Within r2SCAN+D3(BJ), WV2S2Se4 (space group P3m1) (remark: doubtful: the gap is so narrow that the bands may be crossed or inverted) is found to have a calculated band gap of 0.10 eV.

Within DFT-r2SCAN, Ca2Pt3InAl4 intermetallic (space group P-4m2) is found to have an electrons per atom (filled shells, Pt 5d) of 9.1, a band centre from the Fermi level (filled shells, Pt 5d) of -3.78 eV, an electrons per atom (filled shells, In 5s) of 1.0, a band centre from the Fermi level (filled shells, In 5s) of -6.64 eV, an electrons per atom (filled shells, In 5p) of 2.5 and a band centre from the Fermi level (filled shells, In 5p) of -3.54 eV.

iron vanadate (space group Cmcm) was studied in r2SCAN+U, where its percent change of axes for 1 percent of volume (a) equals 0.08, its percent change of axes for 1 percent of volume (b) equals 0.49 and its percent change of axes for 1 percent of volume (c) equals 0.43.

Within r2SCAN + SOC, holes in BaBeSiO4 (space group Cm) is found to have a Seebeck coefficient at 600 K (doping 1e+18 per cm³) of 765 μV/K, a Seebeck coefficient at 600 K (doping 1e+19 per cm³) of 566 μV/K, a Seebeck coefficient at 600 K (doping 1e+20 per cm³) of 369 μV/K and a Seebeck coefficient at 600 K (doping 1e+21 per cm³) of 178 μV/K.

Within PET-OMat-S (machine-learned potential), the tantalum niobium vanadium nitride TaNb3VN5 (space group P3m1) is found to have a shear modulus (Hill average) of 208.8 GPa, a Young's modulus (Hill average) of 514.0 GPa, an elastic constant C11 of 590.3 GPa, an elastic constant C12 of 175.6 GPa, an elastic constant C13 of 149.8 GPa and an elastic constant C33 of 746.2 GPa.

N-type carriers in LiN3·H2O (space group P6_3/mcm) was studied in HSE06 + SOC, where its Seebeck coefficient at 300 K (doping 1e+18 per cm³) equals -546 μV/K, its Seebeck coefficient at 300 K (doping 1e+19 per cm³) equals -350 μV/K, its Seebeck coefficient at 300 K (doping 1e+20 per cm³) equals -170 μV/K and its Seebeck coefficient at 300 K (doping 1e+21 per cm³) equals -51 μV/K.

Within DFT-r2SCAN, Ga4NP3 (space group P3m1) is found to have a lowest optical phonon at the zone centre (negative if imaginary) of 67.91 cm⁻¹.

TmGeO(01-15) (space group R-3m) was studied in DFT-r2SCAN, where its surface energy equals 1.03 J/m².